First-principles data

- orthorhombic CuPt [Pmma, #51]: TM unit cell volume 53.02 Å³, number of atoms in the cell 4
- hexagonal SrAu3Ag2 [P6/mmm, #191]: vdW-DF-cx unit cell volume (Z = 1) 127.5 Å³
- Ru4C2SSe [P-6m2]: MACE-MPA-0 (machine-learned potential) unit cell volume 104.6 Å³, number of formula units Z 1
- trigonal InGa3P2As2 [P3m1, #156]: vdW-DF2 unit cell volume 205.6 Å³, number of formula units Z 1
- cubic VOs [Pm-3m, #221]: PBE unit cell volume 27.52 Å³, number of atoms in the cell 2
- cubic aluminum fluoride: PET-MAD-S 1.6 (machine-learned potential) unit cell volume (4 atoms) 46.61 Å³
- CaSiF6 [R-3]: r²SCAN unit cell volume (hexagonal axes) 324.5 Å³, number of formula units Z 3
- orthorhombic In3Al2N2Sb3 [Imm2, #44]: PBE unit cell volume 484.7 Å³, number of formula units Z 2, volume per atom 24.24 Å³